First-principles data

K3BaCu7S6 (space group C2/m) / HSE06 + SOC / thermopower S (undoped, best-conducting direction, 600 K) -302 uV/K / thermopower S (undoped, best-conducting direction, 900 K) -217 uV/K / intrinsic S at T = 600 K along the principal axis with the second-largest σ -282 uV/K / intrinsic S at T = 900 K along the principal axis with the second-largest σ -202 uV/K / S (undoped, third-best conducting axis, 600 K) -307 uV/K / S (undoped, third-best conducting axis, 900 K) -369 uV/K
Ba5Sb3F (space group I4/mcm, No. 140) / r2SCAN + SOC (remark: The undoped crystal's own electrons and holes change the coefficient by 10 μV/K or more up to 10¹⁸ per cm³ at 900 K, and the second set's often at heavier doping and lower temperature too. Those values hang on the gap, and on giving electrons and holes the same relaxation time. r2SCAN usually makes a gap too narrow. HSE06 gives these bands a gap of 0.95 eV) / Seebeck tensor component Saa at 600 K without doping 36 uV/K / Sc (undoped, 600 K) -604 uV/K / Sc (undoped, 900 K) -484 uV/K
Y2GeTaN5 (space group Cmc21) / r2SCAN + SOC (remark: The undoped crystal's own electrons and holes change the coefficient by 10 μV/K or more up to 10¹⁸ per cm³ at 600 K and up to 10¹⁹ at 900 K, and the second set's often at heavier doping and lower temperature too. Those values, of which some even have their sign reversed, hang on the gap, and on giving electrons and holes the same relaxation time. r2SCAN usually makes a gap too narrow. HSE06 gives these bands a gap of 1.14 eV) / Seebeck tensor component Saa at 300 K without doping -722 uV/K / Seebeck tensor component Saa at 600 K without doping -425 uV/K / Seebeck tensor component Saa at 900 K without doping -329 uV/K
Ag2GeTeS2 (space group Imm2) / HSE06 + SOC / S (undoped, 600 K) -345 uV/K / S (undoped, 900 K) -287 uV/K
AgLaSrTe2S (space group Cmcm, No. 63) / r2SCAN + SOC / S (undoped, 600 K) -28 uV/K / S (undoped, 900 K) -48 uV/K
In4AsP3 (space group Amm2, No. 38) / HSE06 + SOC / Seebeck tensor component Saa at 600 K without doping -583 uV/K / Seebeck tensor component Saa at 900 K without doping -373 uV/K / undoped b-axis Seebeck coefficient at 600 K -688 uV/K / undoped b-axis Seebeck coefficient at 900 K -429 uV/K / Sc (undoped, 600 K) -647 uV/K / Sc (undoped, 900 K) -408 uV/K
Al2Ca5P6 (space group Pbam, No. 55) / r2SCAN + SOC (remark: The undoped crystal's own electrons and holes change the coefficient by 10 μV/K or more up to 10¹⁹ per cm³ at 900 K, and the second set's often at heavier doping and lower temperature too. Those values hang on the gap, and on giving electrons and holes the same relaxation time. r2SCAN usually makes a gap too narrow. HSE06 gives these bands a gap of 1.19 eV) / Seebeck tensor component Saa at 600 K without doping -747 uV/K / Seebeck tensor component Saa at 900 K without doping -531 uV/K / undoped b-axis Seebeck coefficient at 600 K -616 uV/K / undoped b-axis Seebeck coefficient at 900 K -465 uV/K / Sc (undoped, 600 K) 131 uV/K / Sc (undoped, 900 K) 117 uV/K
AgPt2S4 (space group P2/m) / r2SCAN + SOC (remark: The undoped crystal's own electrons and holes change the coefficient by 10 μV/K or more up to 10¹⁸ per cm³ at 600 K and up to 10¹⁹ at 900 K, and the second set's often at heavier doping and lower temperature too. Those values, of which some even have their sign reversed, hang on the gap, and on giving electrons and holes the same relaxation time. r2SCAN usually makes a gap too narrow. HSE06 gives these bands a gap of 1.12 eV) / thermopower S (undoped, best-conducting direction, 300 K) -16 uV/K / thermopower S (undoped, best-conducting direction, 600 K) -69 uV/K / thermopower S (undoped, best-conducting direction, 900 K) -226 uV/K / intrinsic S at T = 300 K along the principal axis with the second-largest σ -672 uV/K / intrinsic S at T = 600 K along the principal axis with the second-largest σ -379 uV/K / intrinsic S at T = 900 K along the principal axis with the second-largest σ -298 uV/K
Sr4AsNTe (space group Cmcm, No. 63) / HSE06 + SOC / S (undoped, 600 K) -252 uV/K / S (undoped, 900 K) -172 uV/K
MgSb2Te4 (space group R-3m) / HSE06 + SOC / Seebeck tensor component Saa at 300 K without doping -444 uV/K / Seebeck tensor component Saa at 600 K without doping -242 uV/K / Seebeck tensor component Saa at 900 K without doping -183 uV/K / Sc (undoped, 300 K) 389 uV/K / Sc (undoped, 600 K) 97 uV/K / Sc (undoped, 900 K) -140 uV/K
Sb2OTe2 (space group C2/m) / HSE06 + SOC / thermopower S (undoped, best-conducting direction, 300 K) -691 uV/K / thermopower S (undoped, best-conducting direction, 600 K) -408 uV/K / thermopower S (undoped, best-conducting direction, 900 K) -312 uV/K / intrinsic S at T = 300 K along the principal axis with the second-largest σ 607 uV/K / intrinsic S at T = 600 K along the principal axis with the second-largest σ 401 uV/K / intrinsic S at T = 900 K along the principal axis with the second-largest σ 331 uV/K
ScCu2YTe4 (space group P2/m, No. 10) / r2SCAN + SOC (remark: The undoped crystal's own electrons and holes change the coefficient by 10 μV/K or more up to 10¹⁸ per cm³ at 300 K, up to 10¹⁹ at 600 K and up to 10²⁰ at 900 K, and the second set's often at heavier doping and lower temperature too. Those values hang on the gap, and on giving electrons and holes the same relaxation time. r2SCAN usually makes a gap too narrow. HSE06 gives these bands a gap of 0.49 eV) / thermopower S (undoped, best-conducting direction, 300 K) 69 uV/K / thermopower S (undoped, best-conducting direction, 600 K) 45 uV/K / thermopower S (undoped, best-conducting direction, 900 K) 54 uV/K / intrinsic S at T = 300 K along the principal axis with the second-largest σ -92 uV/K / intrinsic S at T = 600 K along the principal axis with the second-largest σ -18 uV/K / intrinsic S at T = 900 K along the principal axis with the second-largest σ 11 uV/K
gamma-B / r2SCAN + SOC / Seebeck tensor component Saa at 900 K without doping 420 uV/K / undoped b-axis Seebeck coefficient at 900 K -135 uV/K / Sc (undoped, 900 K) -384 uV/K